Q: What does MACE-MPA-0 (machine-learned potential) give for SrFe₂TiO₆ (R3, rhombohedral)?
A: The cell volume V (hexagonal axes, 30 atoms) is 353.7 Å³.